SrIr6SiAs3 in P-6m2 by r2SCAN meta-GGA => Poisson ratio 0.37, density 14.3 g/cm³, hydrostatic bulk modulus 220 GPa